formula  symmetry  theory  self-consistent anisotropy constant K in r2SCAN [MJ/m³]  self-consistent anisotropy energy per magnetic atom in r2SCAN [meV]
Mn13Ir7  P4/m  r²SCAN with spin-orbit coupling, self-consistent  5.31  0.707